Q: What does r2SCAN give for orthorhombic Ag2SO4?
A: The C44 is 6.5 GPa, the C55 is 14.9 GPa and the C66 is 8.5 GPa.

Q: What does r2SCAN + SOC give for electrons in Li2TaO3 (C2/m) (remark: The undoped crystal's own electrons and holes change the coefficient by 10 μV/K or more up to 10¹⁸ per cm³ at 600 K and up to 10²⁰ at 900 K, and the second set's often at heavier doping and lower temperature too. Those values hang on the gap, and on giving electrons and holes the same relaxation time. r2SCAN usually makes a gap too narrow. HSE06 gives these bands a gap of 1.46 eV)?
A: The (S²σ/τ)_max at T = 300 K is 11 ×10¹⁰ W/(m K² s), the (S²σ/τ)_max at T = 600 K is 22 ×10¹⁰ W/(m K² s) and the (S²σ/τ)_max at T = 900 K is 28 ×10¹⁰ W/(m K² s).

Q: What does MACE-MPA-0 (machine-learned potential) give for Ta3B2S (P63/mmc)?
A: The lowest zone-centre optic mode frequency (negative when imaginary) is 50.33 1/cm.

Task: estimate the r2SCAN+rVV10 result for BiInTeS2 (P2_1/m).
Answer: exfoliation energy normalised by in-plane area 44.2 meV Å⁻², layer exfoliation energy (ΔE_exf) 187 meV per atom and rigid-layer exfoliation energy 58.4 meV Å⁻²

Task: estimate the DD-r2SCANH with spin-orbit coupling result for K12Hg2BiTe5 (R3m).
Answer: E_g^dir − E_g (DD-r2SCANH) 0.00 eV

Task: estimate the r2SCAN with HSE06 band edges result for a zinc vacancy in ZnSnF6 (R-3) (in the growth that favours it most).
Answer: defect formation energy at mid-gap 2.01 eV

Task: estimate the evGW0@PBEsol result for ordered Al2Se1.5S1.5 (Cm) (-0.5% uniaxial strain along [001]).
Answer: theoretical energy gap 2.5 eV

Task: estimate the r2SCAN result for two-layer pseudowollastonite (CaSiO3).
Answer: E_above_hull 17 meV per atom, E_coh 6.31 eV/atom and mass density 2.92 g/cm³
Experimentally, CaSiO3 (C2/c) has a density of 2.905 g/cm³ (α, pseudowollastonite).